Simulation summary

Compound & Space group & Method & Remark & Result \\
\hline
tetragonal Zn$_3$Pt$_2$Rh & P4/mmm & r2SCAN & - & unscreened Drude plasma energy 5.28 eV; lowest bare plasma energy over all polarisations 4.93 eV; lowest plasmon frequency 19.53 eV; −Re(ε)/Im(ε) at a wavelength of 633 nm 0.24; solar absorptance of an opaque sample 38 %; visible light transmission (VLT) through a 10 nm film 24 % \\
amorphous Te$_{59}$Si$_{22}$Ge$_{19}$ & - & r²SCAN with HSE06's shift & a learned potential made the glass & refractive index (1550 nm) 3.595 \\